DFT results

TaZn$_2$ (space group Fd-3m)
functional: PBE
unit-cell volume (Z = 8): 355.2 Å³

Lu12MnTa3O28 (space group C2)
functional: r2SCAN
unit-cell volume: 1101 Å³
number of atoms in the cell: 88

Sm$_5$O$_4$(SeO$_3$)$_2$Cl$_3$ (space group C2/m)
functional: r2SCAN
unit-cell volume: 685.2 Å³
number of formula units Z: 2

Mo$_2$As$_3$ (space group C2/m)
functional: HISS
unit-cell volume: 338.5 Å³
number of formula units Z: 4

CdZnV2O7 (space group C2)
functional: LDA
unit-cell volume: 272.9 Å³
number of atoms in the cell: 22
volume per atom: 12.41 Å³

In3GaAl2P6 (space group P1)
functional: r2SCAN
unit-cell volume (Z = 1): 275.1 Å³

Ba$_2$TiSnO$_6$ (space group P4/mmm)
functional: PET-OMAD-S (machine-learned potential)
unit-cell volume (10 atoms): 133.0 Å³

Hf$_3$Co$_4$Ga (space group P4/mmm)
functional: PET-OMat-S (machine-learned potential)
unit-cell volume: 118.8 Å³
number of atoms in the cell: 8

CrAuTe$_4$ (space group P2/m)
functional: MACE-MPA-0 (machine-learned potential)
unit-cell volume: 172.8 Å³
number of atoms in the cell: 6

B2 YRh
functional: MS2
unit-cell volume (Z = 1): 39.62 Å³

ScInS3 (space group P21/m)
functional: LDA
unit-cell volume (10 atoms): 235.7 Å³
volume per atom: 23.57 Å³

ordered In$_{0.5}$Al$_{0.5}$S (space group C2/c)
functional: PBEsol
unit-cell volume: 372.9 Å³
number of atoms in the cell: 16
volume per atom: 23.31 Å³

Fe$_3$Al$_2$Si$_3$O$_{12}$ (space group Ia-3d)
functional: r2SCAN+rVV10
unit-cell volume: 1515 Å³
number of formula units Z: 8
volume per atom: 9.470 Å³

AlPtS$_2$ (space group R-3m)
functional: PET-OMAD-S (machine-learned potential)
unit-cell volume (hexagonal axes, Z = 3): 210.3 Å³

HfNb2Mo3 (space group Cmmm)
functional: PBEsol
unit-cell volume: 200.8 Å³
number of formula units Z: 2

L12 CoNi$_3$ (space group Pm-3m)
functional: r2SCAN
unit-cell volume (Z = 1): 42.60 Å³
volume per atom: 10.65 Å³

Hf$_3$N (space group R-3c)
functional: r2SCAN
unit-cell volume (hexagonal axes, Z = 6): 416.1 Å³

Sr$_3$MgPd$_8$ (space group R3m)
functional: r2SCAN
unit-cell volume (hexagonal axes): 699.5 Å³
number of atoms in the cell: 36

tetrachlorostannane (space group P2/c)
functional: LDA
unit-cell volume (Z = 2): 242.3 Å³

K4Na4SOSe2 (space group I4mm, no. 107)
functional: r2SCAN
unit-cell volume: 611.0 Å³
number of atoms in the cell: 24

HfTiNbN3 (space group Imm2)
functional: PET-MAD-S 1.6 (machine-learned potential)
unit-cell volume: 128.4 Å³
number of atoms in the cell: 12

lead orthogermanate (space group Pnma)
functional: PBEsol
unit-cell volume (28 atoms): 447.4 Å³

PdAgSn$_2$ (space group P-3m1)
functional: PBEsol
unit-cell volume: 83.97 Å³
number of atoms in the cell: 4

In$_5$AgS$_8$ (space group F-43m)
functional: r2SCAN
unit-cell volume: 1289 Å³
number of atoms in the cell: 56